Calculated properties

cubic ZnS (110)/Ga2Te5 (121) stack by r2SCAN+rVV10 → ideal work of separation (W_sep) 0.447 J/m^2, smallest cross-interface atomic separation 2.34 Å, dipole potential step across the interface 0.167 eV
Sr3BiN (110)/CaTiO3 (100) stack by r2SCAN+rVV10 → ideal work of separation (W_sep) 0.86 J/m^2, smallest cross-interface atomic separation 2.51 Å, dipole potential step across the interface -1.71 eV
V2GaC (0001)/GdAlO3 (110) stack by r2SCAN+rVV10 (remark: this method failed a lab check: work of separation) → ideal work of separation (W_sep) 1.99 J/m^2
PtP2 (110)/CuGaS2 (101) stack by r2SCAN+rVV10 → ideal work of separation (W_sep) 1.24 J/m^2, smallest cross-interface atomic separation 2.23 Å, dipole potential step across the interface 0.0829 eV
CaMg2Bi2 (10-11)/FeSe2 (010) stack by r2SCAN+rVV10 → ideal work of separation (W_sep) 0.67 J/m^2, smallest cross-interface atomic separation 2.53 Å, dipole potential step across the interface -1.22 eV
CuAl2 (110)/LaSeF (10-10) stack, coincidence cell 2 by r2SCAN+rVV10 (remark: this method failed a lab check: work of separation) → ideal work of separation (W_sep) 0.665 J/m^2
rhombohedral GeTe (11-20)/ZnGeP2 (110) stack by r2SCAN+rVV10 → ideal work of separation (W_sep) 0.69 J/m^2, smallest cross-interface atomic separation 2.41 Å, dipole potential step across the interface -0.25 eV
P63/mmc WS2(0001) on Pnma GeS(100) by r2SCAN+rVV10 → ideal work of separation (W_sep) 0.39 J/m^2, smallest cross-interface atomic separation 3.31 Å, dipole potential step across the interface 0.04 eV
AlP (110)/SrCu2O2 (101) stack, coincidence cell 2 by r2SCAN+rVV10 → ideal work of separation (W_sep) 1.11 J/m^2, smallest cross-interface atomic separation 1.60 Å, dipole potential step across the interface 1.94 eV
La2Hf2O7 (110)/NdGaO3 (100) stack by r2SCAN+rVV10 → ideal work of separation (W_sep) 1.04 J/m^2, smallest cross-interface atomic separation 2.08 Å, dipole potential step across the interface -0.610 eV
ZrN (100)/Cu (100) stack, coincidence cell 3 by r2SCAN+rVV10 → ideal work of separation (W_sep) 2.21 J/m^2, smallest cross-interface atomic separation 2.16 Å, contact potential -2.45 eV
Pnma Cd2GeAs4(001) on Fm-3m SrTe(100) by r2SCAN+rVV10 → ideal work of separation (W_sep) 0.356 J/m^2, smallest cross-interface atomic separation 3.01 Å, dipole potential step across the interface 0.926 eV
ZrB2 (10-11)/YIr2 (111) stack by r2SCAN+rVV10 → ideal work of separation (W_sep) 3.90 J/m^2, smallest cross-interface atomic separation 2.11 Å, contact potential 0.65 eV
MoSi2 (001)/Cu2CdSiSe4 (010) stack by r2SCAN+rVV10 (remark: this method failed a lab check: work of separation) → ideal work of separation (W_sep) 0.891 J/m^2
I4/mcm W5Si3(100) on Fddd TiGe2(111) by r2SCAN+rVV10 → ideal work of separation (W_sep) 2.70 J/m^2, smallest cross-interface atomic separation 2.47 Å, contact potential -0.0508 eV
Y3TaO7 (010)/CdP2 (100) stack by r2SCAN+rVV10 → ideal work of separation (W_sep) 0.69 J/m^2, smallest cross-interface atomic separation 2.15 Å, dipole potential step across the interface -0.04 eV
HfB2 (10-11)/Ti2AlN (0001) stack by r2SCAN+rVV10 → ideal work of separation (W_sep) 4.39 J/m^2, smallest cross-interface atomic separation 2.16 Å, contact potential -0.519 eV
HfMo2 (100)/Ta (100) stack by r2SCAN+rVV10 → ideal work of separation (W_sep) 5.25 J/m^2, smallest cross-interface atomic separation 2.50 Å, contact potential -0.15 eV
ZnGa2O4 (111)/CuInO2 (01-12) stack by r2SCAN+rVV10 → ideal work of separation (W_sep) 1.59 J/m^2, smallest cross-interface atomic separation 1.83 Å, dipole potential step across the interface -1.37 eV
CoSi (100)/Mo5Si3 (100) stack by r2SCAN+rVV10 → ideal work of separation (W_sep) 4.26 J/m^2, smallest cross-interface atomic separation 2.29 Å, contact potential 0.278 eV
PtGe2 (110)/Er (10-10) stack by r2SCAN+rVV10 → ideal work of separation (W_sep) 3.30 J/m^2, smallest cross-interface atomic separation 2.71 Å, contact potential 0.883 eV
In (110)/CaH2 (100) stack by r2SCAN+rVV10 (remark: this method failed a lab check: work of separation) → ideal work of separation (W_sep) 0.51 J/m^2
rhombohedral InSe (0001)/orthorhombic perovskite BaTiO3 (100) stack by r2SCAN+rVV10 → ideal work of separation (W_sep) 0.34 J/m^2, smallest cross-interface atomic separation 3.04 Å, dipole potential step across the interface -0.11 eV
InSb (110)/PtO2 (110) stack by r2SCAN+rVV10 → ideal work of separation (W_sep) 1.99 J/m^2, smallest cross-interface atomic separation 2.12 Å, dipole potential step across the interface -2.70 eV
Mo2C (010)/FeSe2 (010) stack by r2SCAN+rVV10 (remark: this method failed a lab check: work of separation) → ideal work of separation (W_sep) 2.62 J/m^2
CaO2H2 (0001)/Ca5P3O12F (0001) stack by r2SCAN+rVV10 → ideal work of separation (W_sep) 0.667 J/m^2, smallest cross-interface atomic separation 1.65 Å, dipole potential step across the interface -1.46 eV
Rh2P (100)/rock-salt NbN (100) stack by r2SCAN+rVV10 → ideal work of separation (W_sep) 3.44 J/m^2, smallest cross-interface atomic separation 2.23 Å, contact potential 1.29 eV
Cu3TaTe4 (110)/Cu2O (110) stack by r2SCAN+rVV10 → ideal work of separation (W_sep) 0.868 J/m^2, smallest cross-interface atomic separation 1.98 Å
CaCd2Sb2 (0001)/Ba2ZnN2 (101) stack by r2SCAN+rVV10 → ideal work of separation (W_sep) 1.10 J/m^2, smallest cross-interface atomic separation 2.20 Å, dipole potential step across the interface 2.89 eV
CoPt (100)/SiC (110) [F-43m] stack by r2SCAN+rVV10 (remark: this method failed a lab check: work of separation) → ideal work of separation (W_sep) 3.44 J/m^2
P-31m BaSb2O6(11-20) on P-4m2 InGaAs2(001) [zincblende (100)] by r2SCAN+rVV10 → ideal work of separation (W_sep) 0.850 J/m^2, smallest cross-interface atomic separation 1.91 Å, dipole potential step across the interface -0.322 eV
Al (111)/CuSbS2 (001) stack by r2SCAN+rVV10 (remark: this method failed a lab check: work of separation) → ideal work of separation (W_sep) 0.885 J/m^2